Crystal  Symmetry  Functional  Result
YZnAsO  P4/nmm  r²SCAN  Fröhlich coupling constant α for holes 1.29; hole polaron binding energy 44 meV; polaron effective mass m_p* (holes) 0.60 mₑ; ⟨ħω_LO⟩ 34 meV
Cu2WO4  P-1  r²SCAN  Fröhlich coupling constant α for holes 3.38; hole polaron binding energy 143 meV; ⟨ħω_LO⟩ 41 meV
hexagonal LiZnSb  P63mc  r²SCAN  Fröhlich coupling constant α for holes 0.367; hole polaron binding energy 11 meV; polaron effective mass m_p* (holes) 0.23 mₑ; ⟨ħω_LO⟩ 29 meV